| crystal | symmetry | theory | result |
|---|---|---|---|
| Fr<sub>3</sub>(B<sub>12</sub>H<sub>12</sub>)I | R-3m | r²SCAN | electron effective mass in the ab plane 0.38 m_e; electron m* (∥ c) 0.45 m_e |
| LiCuVO<sub>4</sub> (lithium copper vanadate) | Imma | r²SCAN | electron effective mass along b 3.7 m_e |
| HfSnBr6 | P-31c | r²SCAN+rVV10 | electron effective mass in the ab plane 7.0 m_e; electron m* (∥ c) 18 m_e |
| CuAsCl | R-3m | r²SCAN+rVV10 | electron effective mass in the ab plane 0.17 m_e; electron m* (∥ c) 1.0 m_e |
| K<sub>3</sub>Na<sub>3</sub>N<sub>2</sub>O<sub>8</sub> | Pbcn | r²SCAN | electron effective mass along b 0.46 m_e; electron effective mass along the a axis 0.55 m_e; electron m* (∥ c) 0.56 m_e |
| Cu<sub>3</sub>OF<sub>5</sub> | Pc | r²SCAN | electron effective mass along b 1.7 m_e; electron effective mass along the a axis 2.3 m_e |
| Rb<sub>6</sub>Au<sub>2</sub>Br<sub>3</sub>Cl | C2/m | r²SCAN+rVV10 | electron effective mass along b 0.58 m_e; electron effective mass in a direction tilted 22 degrees from the perpendicular to the ab plane 0.64 m_e; [10−1]-direction electron mass 1.5 m_e |
| Li<sub>4</sub>Ni<sub>3</sub>Fe(PO<sub>4</sub>)<sub>4</sub> | Pm | r²SCAN+U | electron effective mass along b 3.1 m_e |
| Zr<sub>2</sub>FePdBi<sub>2</sub> | I-42d | r²SCAN | electron effective mass in the ab plane 0.92 m_e; electron m* (∥ c) 1.5 m_e |
| PtP2Br8 | C2/m | r²SCAN+rVV10 | electron effective mass along a direction 8° from [100] 0.46 m_e; electron effective mass along b 0.88 m_e; electron effective mass in a direction tilted 8 degrees from the perpendicular to the ab plane 1.2 m_e |
| GdY<sub>3</sub>S<sub>6</sub> | P2<sub>1</sub>/m | r²SCAN | electron effective mass along b 0.44 m_e; electron effective mass in a direction tilted 2 degrees from the perpendicular to the ab plane 0.99 m_e; electron effective mass along a direction 2° from [100] 2.1 m_e |
| KHg<sub>3</sub>F<sub>7</sub> | C2/m | r²SCAN | electron effective mass along b 0.39 m_e; electron effective mass at 9° from [10−1] 0.46 m_e; electron effective mass at 4° from [101] 0.48 m_e |
| CsNaGa<sub>2</sub>Cl<sub>8</sub> | R-3 | r²SCAN+rVV10 | electron effective mass in the ab plane 0.58 m_e; electron m* (∥ c) 0.69 m_e |
| CdBeSe2 | Pna21 | r²SCAN | electron m* (∥ c) 0.18 m_e; electron effective mass along b 0.19 m_e; electron effective mass along the a axis 0.24 m_e |
| KP4N7 | Pmn21 | r²SCAN | electron m* (∥ c) 0.44 m_e; electron effective mass along the a axis 3.8 m_e; electron effective mass along b 4.0 m_e |
| monoclinic HgK2O4Sn | C2, No. 5 | r²SCAN | electron effective mass in a direction tilted 11 degrees from the perpendicular to the ab plane 0.36 m_e; electron effective mass along b 0.59 m_e; electron effective mass along a direction 11° from [100] 0.64 m_e |